Calculated properties

MnPd2Sn4 (R-3m) | r2SCAN | energy above hull: 12 meV/atom | cohesive energy: 3.79 eV/atom | states at Fermi level: 0.35 per eV per atom | unenhanced Sommerfeld coefficient: 5.81 mJ/(mol K²) | density: 8.15 g/cm³ | formation energy with spin-orbit coupling: -0.294 eV/atom
Fe3IrLa4Si4 (P-4m2) | r2SCAN | energy above hull: 76 meV/atom | cohesive energy: 5.23 eV/atom | states at Fermi level: 0.67 per eV per atom | unenhanced Sommerfeld coefficient: 19.1 mJ/(mol K²) | density: 6.86 g/cm³ | formation energy with spin-orbit coupling: -0.603 eV/atom
NdZnTl (P63/mmc) | r2SCAN (remark: 4f levels left out) | energy above hull: 43 meV/atom | states at Fermi level: 0.40 per eV per atom | unenhanced Sommerfeld coefficient: 2.85 mJ/(mol K²) | density: 9.28 g/cm³ | formation energy with spin-orbit coupling: -0.468 eV/atom
Mg9InSn2 (P4/mmm) | r2SCAN | energy above hull: 38 meV/atom | cohesive energy: 2.16 eV/atom | states at Fermi level: 0.32 per eV per atom | unenhanced Sommerfeld coefficient: 9.1 mJ/(mol K²) | density: 3.57 g/cm³ | formation energy with spin-orbit coupling: -0.130 eV/atom
ScWCr (Imma) | r2SCAN | energy above hull: 185 meV/atom | cohesive energy: 4.98 eV/atom | states at Fermi level: 1.00 per eV per atom | unenhanced Sommerfeld coefficient: 7.05 mJ/(mol K²) | density: 8.95 g/cm³ | formation energy with spin-orbit coupling: 0.193 eV/atom
BaIr2Si2 (Fddd) | r2SCAN | energy above hull: 69 meV/atom | cohesive energy: 6.01 eV/atom | states at Fermi level: 0.52 per eV per atom | unenhanced Sommerfeld coefficient: 6.10 mJ/(mol K²) | density: 9.37 g/cm³ | formation energy with spin-orbit coupling: -0.873 eV/atom
Mg2NSn (P6_3/mmc) | r2SCAN | energy above hull: 58 meV/atom | cohesive energy: 3.43 eV/atom | states at Fermi level: 0.24 per eV per atom | unenhanced Sommerfeld coefficient: 2.24 mJ/(mol K²) | density: 4.46 g/cm³ | formation energy with spin-orbit coupling: -0.568 eV/atom
Ca2SnAs2 (P4/mbm) | r2SCAN+rVV10 | energy above hull: 131 meV/atom | cohesive energy: 3.72 eV/atom | states at Fermi level: 0.60 per eV per atom | unenhanced Sommerfeld coefficient: 7.10 mJ/(mol K²) | density: 4.77 g/cm³ | formation energy with spin-orbit coupling: -0.915 eV/atom
SrCa2YTe4 (P2/m) | r2SCAN+rVV10 | energy above hull: 37 meV/atom | cohesive energy: 4.42 eV/atom | states at Fermi level: 0.29 per eV per atom | unenhanced Sommerfeld coefficient: 5.36 mJ/(mol K²) | density: 4.97 g/cm³ | formation energy with spin-orbit coupling: -1.822 eV/atom
AuFe3Pd12 (P4/mmm) | r2SCAN | energy above hull: 7 meV/atom | cohesive energy: 4.31 eV/atom | states at Fermi level: 0.65 per eV per atom | unenhanced Sommerfeld coefficient: 24.5 mJ/(mol K²) | density: 11.61 g/cm³ | formation energy with spin-orbit coupling: -0.141 eV/atom
AuGa3Sc2 (P3m1) | r2SCAN | energy above hull: 0.0 meV/atom | cohesive energy: 4.07 eV/atom | states at Fermi level: 0.20 per eV per atom | unenhanced Sommerfeld coefficient: 2.82 mJ/(mol K²) | density: 7.51 g/cm³ | formation energy with spin-orbit coupling: -0.751 eV/atom
AgMg6Pt2 (P-3m1) | r2SCAN | energy above hull: 67 meV/atom | cohesive energy: 3.22 eV/atom | states at Fermi level: 0.35 per eV per atom | unenhanced Sommerfeld coefficient: 7.38 mJ/(mol K²) | density: 6.76 g/cm³ | formation energy with spin-orbit coupling: -0.486 eV/atom
Ce3Os (Pnma) | r2SCAN | energy above hull: 16 meV/atom | cohesive energy: 5.15 eV/atom | states at Fermi level: 1.74 per eV per atom | unenhanced Sommerfeld coefficient: 16.40 mJ/(mol K²) | density: 8.97 g/cm³ | formation energy with spin-orbit coupling: -0.127 eV/atom
La6Mg2CoIr (I4/m) | r2SCAN | energy above hull: 96 meV/atom | cohesive energy: 4.08 eV/atom | states at Fermi level: 1.04 per eV per atom | unenhanced Sommerfeld coefficient: 24.4 mJ/(mol K²) | density: 5.63 g/cm³ | formation energy with spin-orbit coupling: -0.192 eV/atom
AgSeTe2 (I4mm) | r2SCAN+rVV10 | energy above hull: 39 meV/atom | cohesive energy: 2.73 eV/atom | states at Fermi level: 0.28 per eV per atom | unenhanced Sommerfeld coefficient: 2.60 mJ/(mol K²) | density: 7.15 g/cm³ | formation energy with spin-orbit coupling: -0.012 eV/atom
Ba2YV3O8 (Pmmm) | r2SCAN+U | energy above hull: 38 meV/atom | states at Fermi level: 0.08 per eV per atom | unenhanced Sommerfeld coefficient: 2.5 mJ/(mol K²) | density: 5.86 g/cm³
La2MoN3 (Immm) | r2SCAN | energy above hull: 39 meV/atom | cohesive energy: 5.91 eV/atom | states at Fermi level: 0.45 per eV per atom | unenhanced Sommerfeld coefficient: 6.36 mJ/(mol K²) | density: 7.26 g/cm³
AsBaNi (P2_13) | r2SCAN | energy above hull: 45 meV/atom | cohesive energy: 4.03 eV/atom | states at Fermi level: 0.45 per eV per atom | unenhanced Sommerfeld coefficient: 3.18 mJ/(mol K²) | density: 6.45 g/cm³
Am2BaMnS5 (I4/mcm) | r2SCAN | energy above hull: 26 meV/atom | cohesive energy: 4.63 eV/atom | states at Fermi level: 0.81 per eV per atom | unenhanced Sommerfeld coefficient: 17.28 mJ/(mol K²) | density: 6.63 g/cm³ | formation energy with spin-orbit coupling: -1.926 eV/atom
CaTa4O8 (Cm) | r2SCAN | energy above hull: 0.0 meV/atom | cohesive energy: 7.32 eV/atom | states at Fermi level: 0.12 per eV per atom | unenhanced Sommerfeld coefficient: 3.6 mJ/(mol K²) | density: 9.35 g/cm³ | formation energy with spin-orbit coupling: -2.963 eV/atom
Ir2MoZn (P4/mmm) | r2SCAN | energy above hull: 6 meV/atom | cohesive energy: 5.67 eV/atom | states at Fermi level: 0.48 per eV per atom | unenhanced Sommerfeld coefficient: 4.56 mJ/(mol K²) | density: 15.94 g/cm³ | formation energy with spin-orbit coupling: -0.318 eV/atom
InNbNiRh (F-43m) | r2SCAN | energy above hull: 96 meV/atom | cohesive energy: 5.03 eV/atom | states at Fermi level: 0.78 per eV per atom | unenhanced Sommerfeld coefficient: 7.32 mJ/(mol K²) | density: 9.89 g/cm³
Hg2SSe (I-42d) | r2SCAN+rVV10 | energy above hull: 35 meV/atom | cohesive energy: 2.03 eV/atom | states at Fermi level: 0.005 per eV per atom | unenhanced Sommerfeld coefficient: 0.052 mJ/(mol K²) | density: 7.81 g/cm³ | formation energy with spin-orbit coupling: -0.225 eV/atom
Br15C4Pr10 (P-1) | r2SCAN+rVV10 | energy above hull: 0.0 meV/atom | states at Fermi level: 0.12 per eV per atom | unenhanced Sommerfeld coefficient: 7.8 mJ/(mol K²) | density: 5.15 g/cm³